Computed values

According to r2SCAN, orthorhombic Al3InNPAs2 (Amm2) has a cell volume of 315.8 Å³ and a number of atoms in the cell of 16.

At the PET-OMat-S (machine-learned potential) level, rhombohedral Mg2AsI (R3m) shows a unit cell volume (hexagonal axes, 12 atoms) of 397.6 Å³.

At the PET-MAD-S 1.6 (machine-learned potential) level, gallium antimonide-I shows a cell volume V (8 atoms) of 231.3 Å³.

At the PET-MAD-S 1.6 (machine-learned potential) level, tetragonal Cs2TiClBr5 (I4mm) shows a cell volume of 614.8 Å³, a number of atoms in the cell of 18 and a volume per atom of 34.16 Å³.

According to rigid-ion Morse (force field), monoclinic SnGe2SiO8 (Pm) has a unit cell volume (12 atoms) of 116.7 Å³ and a volume per atom of 9.726 Å³.

At the PET-MAD-S 1.6 (machine-learned potential) level, orthorhombic HgZn3S2Se2 (Pmm2) shows a conventional cell volume of 181.3 Å³ and a number of formula units Z of 1.

According to PBEsol, rhombohedral SnSi (R3m) has a volume of the unit cell (hexagonal axes, 30 atoms) of 801.4 Å³ and a volume per atom of 26.71 Å³.

According to r2SCAN, cubic LiZrRhGe (F-43m) has a volume of the unit cell of 242.0 Å³ and a number of atoms in the cell of 16.

At the r2SCAN level, Heusler YAu2In shows a volume of the conventional unit cell (Z = 4) of 335.8 Å³.

According to MS0, tetragonal Hf5MoIr4 (P4/mmm) has a unit cell volume of 171.0 Å³ and a number of formula units Z of 1.

According to HSE06, orthorhombic PbHo2O2 (Cmcm) has a unit cell volume (Z = 4) of 408.0 Å³ and a volume per atom of 20.40 Å³.

At the r2SCAN+D3(BJ) level, Ba2AuAs (Fm-3m) shows a volume of the unit cell (Z = 4) of 503.3 Å³.

According to r2SCAN, cubic Ba2AgTaO6 (Fm-3m) has a cell volume of 569.2 Å³ and a number of formula units Z of 4.

According to r2SCAN, orthorhombic Tc4CH (Cmcm) has a volume of the unit cell of 266.2 Å³, a number of formula units Z of 4 and a volume per atom of 11.09 Å³.

According to HSE06+D3, tetragonal lanthanum oxybromide (P4/nmm) has a cell volume V of 122.3 Å³ and a number of formula units Z of 2.

At the PET-OMAD-S (machine-learned potential) level, orthorhombic Sc2AlN3 (Immm) shows a unit cell volume (12 atoms) of 123.2 Å³.

According to PBEsol, monoclinic Cu2TeS (P21) has a volume of the conventional unit cell of 157.4 Å³ and a number of formula units Z of 2.

At the EAM (force field) level, tetragonal Mg5Ni (P4/mmm) (remark: doubtful: it relaxed to a cell whose proportions differ from the given one's by over 8%) shows a unit cell volume of 124.5 Å³, a number of atoms in the cell of 6 and a volume per atom of 20.76 Å³.

According to r2SCAN+D3(BJ), C3I3N3 (R-3c) has a volume of the unit cell (hexagonal axes) of 1192 Å³ and a number of atoms in the cell of 54.

According to WC, rock-salt NaCl (Fm-3m) has a cell volume V of 178.2 Å³ and a number of formula units Z of 4.

At the PBEsol level, monoclinic BaSrSn2Se4 (P2/m) shows a volume of the unit cell of 237.8 Å³ and a number of formula units Z of 1.

At the MS-PBEl level, AuMnO2 (C2/m) (remark: not the ground state) shows a unit cell volume of 102.2 Å³, a number of formula units Z of 2 and a volume per atom of 12.78 Å³.

At the mBEEF level, tetragonal MgLa2CoAu (P4/mmm) shows a volume of the unit cell of 126.9 Å³ and a number of formula units Z of 1.

At the r2SCAN+U+rVV10 level, PbCrSn2Cl8 (P-1) shows a cell volume (Z = 1) of 335.9 Å³ and a volume per atom of 27.99 Å³.

According to r2SCAN, orthorhombic lanthanum nitride (Pmmn) has a volume of the conventional unit cell (Z = 2) of 74.80 Å³ and a volume per atom of 18.70 Å³.

At the r2SCAN level, tetragonal MgCd2In2 (I4/mmm) shows a unit-cell volume of 228.8 Å³, a number of atoms in the cell of 10 and a volume per atom of 22.88 Å³.

According to r2SCAN+rVV10, rhombohedral BiGaGe2Te6 (R3) has a volume of the unit cell (hexagonal axes, Z = 3) of 946.2 Å³.

At the PBEsol level, Ti3TaSn2 (P-3m1) shows a unit cell volume of 106.1 Å³, a number of atoms in the cell of 6 and a volume per atom of 17.69 Å³.

According to MS0, cubic K2ScRuO6 (Fm-3m) has a unit cell volume of 510.7 Å³ and a number of formula units Z of 4.

According to r2SCAN, tetragonal AgCa2AlTe4 (I-42m) has a cell volume (16 atoms) of 596.1 Å³.

At the MACE-MPA-0+D3(BJ) (machine-learned potential) level, monoclinic InGaAl4Bi4P2 (Cm) shows a volume of the unit cell of 681.0 Å³ and a number of formula units Z of 2.

At the r2SCAN level, monoclinic LiV8O14 (Pm) shows a unit-cell volume of 473.3 Å³ and a number of formula units Z of 2.